Calculated properties

orthorhombic ZrRhIrCu (Pmmm, no. 47)
functional: r²SCAN
unit cell volume (Z = 1): 59.60 Å³

cubic Ba2LaNbO6 (Fm-3m, no. 225)
functional: PBE
conventional cell volume (40 atoms): 669.9 Å³
volume per atom: 16.75 Å³

tetragonal Hf2TiVN4 (P4mm, no. 99)
functional: PET-OMat-S (machine-learned potential)
conventional cell volume (Z = 1): 85.37 Å³

NiZn2 (Cmm2)
functional: r²SCAN
unit cell volume: 590.4 Å³
number of atoms in the cell: 48

triclinic CuAgHgGeS3Te (P1, no. 1)
functional: HSE06
unit cell volume: 189.2 Å³
number of atoms in the cell: 8

blue gold (AuIn2)
functional: optB88-vdW
cell volume: 299.8 Å³
number of formula units Z: 4

monoclinic CsAlS2 (C2/c, no. 15)
functional: r²SCAN
unit-cell volume (16 atoms): 501.3 Å³
volume per atom: 31.33 Å³

LuOsPO (P4/nmm)
functional: r²SCAN
unit-cell volume (Z = 2): 120.5 Å³